Calculated properties

## orthorhombic niobium bromide NbBr4 (Cmce)
HSE06 results
computed band gap: 1.27 eV

## trigonal sodium calcium nitride Na2Ca2N (P-3m1)
phonons alone in PBEsol, at 300 K results
mean free path of electrons at 300 K: 26.6 nm

## triclinic GeSi5 (P-1), neutral V_Si (site 5 of 5), 24 atoms per supercell
HSE06@PBE results
remark: doubtful: the cell, or its vacuum, may be too small for this result
computed widest gap near the Fermi level: 0.903 eV
computed gap between filled and empty levels: 0.903 eV

## ScAlGeH (P4/nmm)
r²SCAN results
density: 4.33 g/cm³
energy above competing phases: 133 meV/atom
cohesive energy: 3.85 eV/atom
states at Fermi level: 0.45 per eV per atom

## tetragonal beryllium zinc sulfide BeZnS2 (P-4m2), uniaxial strain ∥ [001]: -2.4%
SCAN results
hole mass (harmonic mean over directions): 0.454 m_e
energy relative to the unstrained cell: 2.791 meV/atom
uniaxial stress, positive in tension: -2.108 GPa

## monoclinic Nb-Mo compound Nb2Mo3(100) slab (C2/m), film 13.0 angstroms in thickness
r²SCAN results
mean distance to the nearest neighbour: 2.639 Å
distance between the film's outermost nuclei: 11.33 Å
shortest distance between two atoms: 2.529 Å

## orthorhombic cesium zinc selenide Cs2Zn3Se4 (Ibam)
PBE results
energy of formation: -0.93 eV/atom

## double perovskite Ca2MnReO6 (P21/c)
r²SCAN results
density: 5.93 g/cm³
energy above competing phases: 0 meV/atom
cohesive energy: 5.71 eV/atom

## rhombohedral YbGePI (R3m), sheet, 1L
rev-vdW-DF2 results
cleavage energy: 0.38 J/m2

## ReGa4 (P4/mmm)
r²SCAN results
energy of formation: 0.18 eV/atom

## CaMgPb (P4/nmm)
PBE results
volume: 28.9 Å³/atom

## trigonal Mg-Pd-Sn compound MgPd2Sn2 (P-3m1), wavelength: 633, thickness: 10
PBEsol results
least plasma energy over polarisations: 4.32 eV
ratio of the second-greatest to the greatest of the three principal plasma energies: 0.77
reflectance at 633 nm: 57 %
plasmonic quality −ε1/ε2 at 633 nm: 0.00
lightness L*: 81
redness a*: -4